[DFT (PBEsol)] Pb1 Si1 Sn2 (R3m, No. 160): formation energy = 0.2 eV per atom
[r2SCAN+rVV10] NaCa2As3 (Cmcm): formation energy = -0.9 eV per atom
[r2SCAN+U] Co1 H1 K2 O5 V1 (P2₁, No. 4): formation energy = -1.9 eV per atom
[DFT (r2SCAN)] Bi4 Hg1 La2 (I4̄m2, No. 119), no spin: formation energy = -0.7 eV per atom